Task: estimate the r2SCAN with HSE06 band edges result for Y on Sc's site in YScO2Se (P21/m) (in the growth that favours it most).
Answer: formation energy in the +1 charge state with the Fermi level at the valence band maximum 0.04 eV and formation energy in the 0 charge state with the Fermi level at the valence band maximum 0.07 eV

Task: estimate the r2SCAN+rVV10 result for a hexagonal WN(10-10)/orthorhombic PdSe2(001) junction (remark: this method failed a lab check: work of separation).
Answer: work of interfacial separation 0.72 J/m^2

Q: What does r2SCAN+SOC give for a substitutional zirconium impurity at the yttrium site in YScIn2N4 (P2_1/m) (1 in every 4 substituted) (remark: doubtful: it includes the strain energy of another functional's geometry)?
A: The substitution energy E_sub is 0.8 eV.

Q: What does r2SCAN give for RhRu on an a-Al2O3 substrate (remark: a learned potential made the glass; this method failed a lab check: effective work function on HfO₂)?
A: The effective gate work function φ_m,eff is 4.548 eV.

Q: What does r2SCAN give for Al2WO5 (P4/mmm)?
A: The E_f is -2.6 eV atom⁻¹.

Task: estimate the PET-OMat-S (machine-learned potential) result for Zr3TiSe8 (Cmmm).
Answer: V/N 26 Å3/atom

Task: estimate the r2SCAN result for TiCoRhIr (Pmmm).
Answer: bulk elastic modulus 237 GPa

Task: estimate the PBEsol+DMFT result for Nb2CoIrNi8 (P-4m2).
Answer: maximum long-time d-shell magnetic moment in the paramagnetic phase 1.312 μB, max. instantaneous d moment 1.742 μB and quasiparticle mass renormalisation 2.624

Task: estimate the PBEsol result for BaSrMg2SeS3 (Pmm2).
Answer: calculated band gap E_g 1.9 eV

Q: What does r2SCAN give for LaIrF7 (P2_1/c)?
A: The 44 component of the elastic stiffness tensor in Voigt notation is 46.6 GPa, the 55 component of the elastic stiffness tensor in Voigt notation is 34.2 GPa, the 66 component of the elastic stiffness tensor in Voigt notation is 27.9 GPa, the 15 component of the elastic stiffness tensor in Voigt notation is 16.5 GPa, the 25 component of the elastic stiffness tensor in Voigt notation is -13.5 GPa and the 35 component of the elastic stiffness tensor in Voigt notation is -0.8 GPa.

Task: estimate the r2SCAN result for gallium orthophosphate (I-4).
Answer: minimum Grüneisen parameter of zone-center modes above 50 cm⁻¹ -0.16, Grüneisen constant of the highest-wavenumber vibration at the Brillouin zone centre 0.04, dω/dP of the highest-frequency Γ-point mode 1.66 cm⁻¹ per GPa, frequency of the highest optical mode at q = 0 neglecting LO–TO splitting 1065 cm⁻¹, pressure shift rate dν/dP of the highest-wavenumber Raman band 1.66 cm⁻¹ per GPa and hydrostatic bulk modulus 25 GPa

Q: What does r2SCAN give for HfZrAu (P4/mmm) (remark: metallic, and in good metals electrons carry most of the heat)?
A: The B/G ratio is 2.42, the longitudinal sound velocity is 4.10 km s⁻¹, the transverse sound velocity is 2.11 km s⁻¹, the mean sound speed is 2.37 km s⁻¹, the Debye temperature θ_D is 256 K and the minimum lattice thermal conductivity κ_min is 0.61 W m⁻¹ K⁻¹.

Q: What does r2SCAN give for amorphous Si0.84Zr0.16OxNy (N/(N+O) = 0.07) (remark: a learned potential made the glass)?
A: The total dielectric constant (electronic + ionic) is 5.102.

Task: estimate the LDA result for HfZr3Pb2As2 (P-6m2).
Answer: calculated band gap E_g 0.0 eV

Q: What does r2SCAN give for Co21In2B6 (Fm-3m)?
A: The shear modulus G is 71.3 GPa, the E is 192 GPa, the negative ratio of transverse to axial strain is 0.34, the calculated density is 8.70 g cm⁻³, the bulk modulus is 202 GPa and the A_U is 0.37.

Task: estimate the r2SCAN with spin–orbit coupling result for CB electrons in ordered Bi2Se2.5S0.5 (C2/m) (remark: The undoped crystal's own electrons and holes change the coefficient by 10 μV/K or more up to 10¹⁹ per cm³ at 300 K, up to 10²⁰ at 600 K and up to 10²⁰ at 900 K, and the second set's often at heavier doping and lower temperature too. Those values hang on the overlap, and on giving electrons and holes the same relaxation time. r2SCAN can close a real gap. HSE06 gives these bands a gap of 0.07 eV).
Answer: thermopower at 300 K for a doping level of 1e+18 cm⁻³ -27 uV/K, thermopower at 300 K for a doping level of 1e+19 cm⁻³ -43 uV/K, thermopower at 300 K for a doping level of 1e+20 cm⁻³ -78 uV/K and thermopower at 300 K for a doping level of 1e+21 cm⁻³ -19 uV/K

Q: What does r2SCAN+rVV10 give for KBiGe2Cl8 (P-1)?
A: The V/N is 29 Å3/atom.

Q: What does PBEsol give for CrIn2SbO8 (Cmmm) (in the MoIn2SbO8 lattice)?
A: The maximum local spin moment is 0.981 μB.

Task: estimate the r2SCAN+rVV10 result for Ca2AuSb (Amm2).
Answer: calculated band gap E_g 0.0 eV

Task: estimate the HSE06 result for Cr3FeAl2 (P4mm).
Answer: calculated band gap E_g 0.0 eV

Q: What does r2SCAN+rVV10 give for ordered Ca4As2.5P0.5 (I-4)?
A: The EFG V_zz (P) is 2.09 ×10²¹ V/m² and the EFG asymmetry (P) is 0.00.

Task: estimate the r2SCAN+rVV10 result for Na2SbBr5 (C2).
Answer: E_f -1.2 eV atom⁻¹

Q: What does r2SCAN+U give for Fe21O23 (P1)?
A: The shear modulus G is 65 GPa and the E is 173 GPa.

Q: What does r2SCAN+rVV10 give for CdI2-type magnesium dichloride?
A: The bulk elastic modulus is 24 GPa.